r2SCAN+rVV10 predicts that P4/mmm TiAl(110) on Fm-3m TiN(100) has an interface separation energy of 2.02 J/m^2, a d_min (film–substrate) of 2.09 Å and a work function of TiAl minus that of TiN of 1.38 eV.

r2SCAN+rVV10 gives R-3m Ba3P2O8(0001) on P63/mmc MoS2(0001) an interface separation energy of 0.333 J/m^2, a d_min (film–substrate) of 3.48 Å and an interface dipole of -0.426 eV.

r2SCAN+rVV10 predicts that the InVO4(010) [Cmcm]/CuInSe2(101) [I-42d] interface has an interface separation energy of 0.925 J/m^2, a d_min (film–substrate) of 2.17 Å and an interface dipole of 1.31 eV.

r2SCAN+rVV10 predicts that the Au(111) [Fm-3m]/GeSe(100) [Pnma] interface (remark: this method failed a lab check: work of separation) has an interface separation energy of 0.958 J/m^2.

r2SCAN+rVV10 predicts that the LaYO3(110) [Pnma]/ZnO(11-20) [P63mc] interface has an interface separation energy of 1.68 J/m^2, a d_min (film–substrate) of 1.91 Å and an interface dipole of -1.88 eV.

r2SCAN+rVV10 gives the LaAlO3(11-20) [R-3c]/Bi2Sn2O7(110) [Fd-3m] interface an interface separation energy of 1.24 J/m^2, a d_min (film–substrate) of 1.89 Å and an interface dipole of 0.73 eV.

r2SCAN+rVV10 gives the TaB2(10-12) [P6/mmm]/Cu2ZnSiS4(110) [Pmn21] interface, fit 2 (remark: this method failed a lab check: work of separation) an interface separation energy of 1.52 J/m^2.

r2SCAN+rVV10 predicts that the PdAs2(100) [Pa-3]/ZnGa2Te4(100) [I-4] interface (remark: this method failed a lab check: work of separation) has an interface separation energy of 0.669 J/m^2.

r2SCAN+rVV10 gives the Cu2HgGeS4(001) [I-42m]/GaP(110) [F-43m] interface, fit 2 an interface separation energy of 0.514 J/m^2, a d_min (film–substrate) of 2.24 Å and an interface dipole of 0.576 eV.

r2SCAN+rVV10 gives the AgLaOS(001) [P4/nmm]/Si3N4(10-10) [P31c] interface an interface separation energy of 1.71 J/m^2, a d_min (film–substrate) of 2.07 Å and an interface dipole of -0.0564 eV.

r2SCAN+rVV10 predicts that the WC(11-20) [P-6m2]/Ag2BaS2(0001) [P-3m1] interface, fit 2 (remark: this method failed a lab check: work of separation) has an interface separation energy of 1.81 J/m^2.

Measurements on Ni on ZrO2 find a work of adhesion of 0.9 J/m² (liquid metal). r2SCAN+rVV10 predicts that Ni(001) deposited on polar orthorhombic hafnia-type ZrO2(110) (remark: this method failed a lab check: a work of adhesion's change between two substrates) has a work of interfacial separation per unit area of 2.07 J/m^2, a min(W_sep, 2γ_metal) of 2.07 J/m^2 and an angle of contact of 107 °.